Computed values

formula & symmetry & system & theory & isotropic part of the surface stress tensor (positive for tension) [N/m] \\
\hline
beta-Zr & Im-3m & (310) surface, ending in half a plane of Zr over Zr & r²SCAN & 0.9 \\
(1 1 0)-oriented B2 YIr surface & Pm$\bar{3}$m, #221 & YIr-terminated, with YIr beneath & r²SCAN & 2.9 \\
(0 0 1)-oriented tetragonal AgIn$_{3}$As$_{2}$Te$_{2}$ surface & P$\bar{4}$m2, #115 & terminated by a half-occupied layer of Ag, with Te beneath & r²SCAN+rVV10 & 0.0 \\
(1 1 0)-oriented orthorhombic Ti$_{3}$VC$_{2}$ surface & Imma, #74 & terminated by a half-occupied layer of C, with Ti beneath & r²SCAN & 0.2 \\